DFT results

| Crystal | Symmetry | System | Theory | Result |
|---|---|---|---|---|
| Zr3Cu4Si2 | P-62m | - | r²SCAN | mean interband contribution to Im ε between 800 and 2500 nm 27.5; mean absorption cross section per unit volume of a small sphere in water at wavelengths from 700 to 1350 nm 4.4 μm² per μm³; mean absorption cross section per unit volume of a small sphere in water at wavelengths from 400 to 700 nm 12.7 μm² per μm³ |
| brannerite-type V₂ZnO₆ | - | vanadium on the Zn site | HSE | ZPL energy for electron capture by the +2 charge state 2.22 eV; Franck–Condon relaxation energy on electron trapping by the +2 charge state 0.63 eV; average phonon energy for electron capture in charge state +2 83 meV; lower bound on the Huang–Rhys factor S for electron capture in charge state +2 7.7; classical electron capture barrier for charge state +2 0.99 eV; PL peak position for radiative electron capture by the +2 charge state 1.58 eV |